First-principles data

Mg1 N4 Ti3 (Cmmm) / DFT (r2SCAN) / spread of the superconducting gap over the Fermi surface in r2SCAN, with any correction for spin-orbit coupling 62 % / London penetration depth without defects in r2SCAN, with any correction for spin-orbit coupling 49 nm / coherence length without defects in r2SCAN, with any correction for spin-orbit coupling 85 nm / product of λ and the phonons' mean square energy in r2SCAN, with any correction for spin-orbit coupling 1100 meV² / logarithmic mean energy of the phonons that couple 32.6 meV